crystal  symmetry  method  result
Hg-1223 (Cu3Ca2Ba2HgO8)  -  SevenNet-0 (machine-learned potential)  volume of the conventional unit cell (16 atoms) 245.6 Å³
Sn3Se7  C2/m  r2SCAN+rVV10  volume of the unit cell 1079 Å³; number of atoms in the cell 40
NbLa2AsO8  I-4m2  DFT (r2SCAN)  unit cell volume (24 atoms) 378.8 Å³
Hf2S  P6_3/mmc  DFT (PBEsol)  cell volume V (6 atoms) 113.4 Å³
PdGdRbO3  C2/m  DFT (r2SCAN)  unit-cell volume 382.8 Å³; number of atoms in the cell 24
AgTlCsCl3  P2_1/m  r2SCAN+rVV10  volume of the unit cell (12 atoms) 411.6 Å³
SrRhSi2  P21/m  DFT (r2SCAN)  unit-cell volume (8 atoms) 154.3 Å³
α-BeBr2  -  vdW-DF-cx  unit-cell volume (12 atoms) 323.9 Å³; volume per atom 26.99 Å³
TiW2N3  P-6m2  SevenNet-0 (machine-learned potential)  volume of the unit cell (Z = 1) 61.66 Å³; volume per atom 10.28 Å³
In2BeS4  I-42m  DFT (r2SCAN)  conventional cell volume 319.9 Å³; number of atoms in the cell 14
RhHf  Pm-3m  OFR2  unit-cell volume (Z = 1) 33.86 Å³
SrAuIn  P-1  PET-OMAD-S (machine-learned potential)  unit cell volume 155.4 Å³; number of atoms in the cell 6
AgPS  Pnma  PET-OMAD-S (machine-learned potential)  volume of the conventional unit cell (Z = 4) 240.7 Å³
gamma-CuBr  F-43m  DFT (PBEsol)  volume of the unit cell (Z = 4) 174.6 Å³
ScAg2  I4/mmm  DFT-LDA  unit-cell volume 104.0 Å³; number of formula units Z 2
PtZnSrO4  P2/m  hybrid DFT (HSE06)  volume of the conventional unit cell (7 atoms) 96.25 Å³
Ir3VHf2  R-3m  DFT (r2SCAN)  unit cell volume (hexagonal axes) 293.4 Å³; number of formula units Z 3; volume per atom 16.30 Å³
Cu2Ti  P6_3/mmc  EAM (force field)  unit cell volume 162.2 Å³; number of formula units Z 4
NbCrN2  Imma  DFT (PBEsol)  unit cell volume (32 atoms) 306.4 Å³; volume per atom 9.575 Å³
PdP2Br6  R-3  rev-vdW-DF2  unit cell volume (hexagonal axes) 775.7 Å³; number of atoms in the cell 27
SnPd4NiSi  P4/mmm  DFT (r2SCAN)  cell volume V (Z = 1) 105.4 Å³
Au2RbPSe4  I222  PET-OMAD-S (machine-learned potential)  unit cell volume (16 atoms) 445.0 Å³
VNbTiSi6  P2  PET-OMat-S (machine-learned potential)  unit cell volume (Z = 1) 125.5 Å³
α-Ti  P63/mmc  PET-OMat-S (machine-learned potential)  cell volume V 34.66 Å³; number of atoms in the cell 2; volume per atom 17.33 Å³